Simulation summary

compound	symmetry	functional	result	measured
La₁₀Re₂Br₁₅	P1̄	r2SCAN+rVV10	energy above hull (E_hull) 25 meV/atom; cohesive energy of the solid 4.71 eV per atom; ρ 5.13 g cm⁻³; formation enthalpy with spin-orbit coupling -1.716 eV per atom	-
LiBa₄Bi₃O₁₂	Im3̄m	r²SCAN	energy above hull (E_hull) 0.0 meV/atom; cohesive energy of the solid 4.53 eV per atom; ρ 7.43 g cm⁻³; formation enthalpy with spin-orbit coupling -1.931 eV per atom	-
LFP	Pnma	r2SCAN+U	energy above hull (E_hull) 65 meV/atom; ρ 3.52 g cm⁻³	density 3.58 g/cm³ (triphylite, specific gravity)
SrGdAgSe2S	Cmcm	r2SCAN+rVV10	energy above hull (E_hull) 7 meV/atom; cohesive energy of the solid 4.77 eV per atom; ρ 6.14 g cm⁻³	-